SrRhSi (P4/nmm) by r2SCAN -> lowest Γ-point phonon frequency excluding acoustic modes (imaginary reported as negative) 91.17 1/cm
SrAg₂Zn (R3̄m) by PBEsol -> lowest Γ-point phonon frequency excluding acoustic modes (imaginary reported as negative) 61.38 1/cm, phonon-limited basal-plane resistivity at 300 K 8.461 μΩ cm, 300 K lattice-scattering resistivity along c 30.97 μΩ cm, dimensionless electron–phonon coupling λ_el-ph 0.395, electronic mean free path at T = 300 K 11.37 nm
Al₃As₂Sb (P6₃mc) by r2SCAN -> lowest Γ-point phonon frequency excluding acoustic modes (imaginary reported as negative) 38.30 1/cm, average lattice thermal conductivity at 300 K 41.88 W/(m·K), lattice contribution to the thermal conductivity normal to the c axis at 300 K 49.60 W/(m·K), lattice thermal conductivity in the c direction at 300 K 26.46 W/(m·K), average κ_L at 300 K (isotopically pure) 42.57 W/(m·K)
LaIrCu (Imma) by PBEsol -> lowest Γ-point phonon frequency excluding acoustic modes (imaginary reported as negative) 80.75 1/cm, dimensionless electron–phonon coupling λ_el-ph 0.370, electronic mean free path at T = 300 K 5.221 nm
diniobium carbide (P3̄m1), biaxial ε_∥ = +1.6%, (101̄0) plane by PBEsol -> lowest Γ-point phonon frequency excluding acoustic modes (imaginary reported as negative) 155.7 1/cm
Ag₂HgSnS₃Se (Cm), -2% axial strain in the [010] direction by PBEsol -> lowest Γ-point phonon frequency excluding acoustic modes (imaginary reported as negative) 24.14 1/cm
rock-salt tin selenide, -4.5% axial strain along [111] at fixed cross-section by PBEsol -> lowest Γ-point phonon frequency excluding acoustic modes (imaginary reported as negative) 60.36 1/cm
BaSrSb (P4/nmm) by r2SCAN -> lowest Γ-point phonon frequency excluding acoustic modes (imaginary reported as negative) -31.92 1/cm
BaCu₂S₂ (I4/mmm), +5.4% shear, axes [001] and [100] by r2SCAN (remark: doubtful: the differences between the cells may be largely numerical noise or rounding) -> lowest Γ-point phonon frequency excluding acoustic modes (imaginary reported as negative) 66.78 1/cm
GaAl2B2Sb5 (Imm2) by r2SCAN -> lowest Γ-point phonon frequency excluding acoustic modes (imaginary reported as negative) 49.93 1/cm, average lattice thermal conductivity at 300 K 22.27 W/(m·K), average κ_L at 300 K (isotopically pure) 23.27 W/(m·K)
vanadium disilicide (Fddd), biaxial ε_∥ = -0.5%, (100) plane by PBEsol -> lowest Γ-point phonon frequency excluding acoustic modes (imaginary reported as negative) 201.3 1/cm
GeCl₃ (R3̄), same cell size and shape as SiCl₃ by HSE06+D3 -> lowest Γ-point phonon frequency excluding acoustic modes (imaginary reported as negative) 31.45 1/cm
Ti₃CoIr₂Al₆ (Cmmm), under 10 GPa by PET-OMAD-S (machine-learned potential) -> lowest Γ-point phonon frequency excluding acoustic modes (imaginary reported as negative) 111.1 1/cm
Cu₂CdSiS₂Te₂ (C2), +1% axial strain in the [001] direction by PBEsol -> lowest Γ-point phonon frequency excluding acoustic modes (imaginary reported as negative) 49.49 1/cm
LaRhAl₄Si₂ (P4/mmm) by PET-OMAD-S (machine-learned potential) -> lowest Γ-point phonon frequency excluding acoustic modes (imaginary reported as negative) -128.3 1/cm
Ti₂RuSi₂ (Immm), +1.6% equibiaxial strain in (001), other strain components zero by r2SCAN -> lowest Γ-point phonon frequency excluding acoustic modes (imaginary reported as negative) 146.8 1/cm
HfPtCu₄ (F4̄3m) by PET-OMat-S (machine-learned potential) -> lowest Γ-point phonon frequency excluding acoustic modes (imaginary reported as negative) 95.27 1/cm
RbK₂ReO₄ (I4̄), biaxial ε_∥ = +0.8%, (001) plane by HSE06 -> lowest Γ-point phonon frequency excluding acoustic modes (imaginary reported as negative) 72.34 1/cm
Ru₂Ir (P6̄m2) by PBEsol -> lowest Γ-point phonon frequency excluding acoustic modes (imaginary reported as negative) 81.87 1/cm
Al6WO12 (R-3) by PBEsol -> lowest Γ-point phonon frequency excluding acoustic modes (imaginary reported as negative) 186.0 1/cm
YSc₂Ge₄ (Immm) by PBEsol -> lowest Γ-point phonon frequency excluding acoustic modes (imaginary reported as negative) 50.39 1/cm
Ga4AsPSb2 (I-4), +1.5% uniaxial strain along [100], other dimensions held by PET-OMAD-S (machine-learned potential) -> lowest Γ-point phonon frequency excluding acoustic modes (imaginary reported as negative) 67.18 1/cm
PtAl₄Si (P4/mmm) by BEEF-vdW -> lowest Γ-point phonon frequency excluding acoustic modes (imaginary reported as negative) 133.9 1/cm
V₃Mo₃Sb₂ (R32) by PET-OMat-S (machine-learned potential) -> lowest Γ-point phonon frequency excluding acoustic modes (imaginary reported as negative) 116.5 1/cm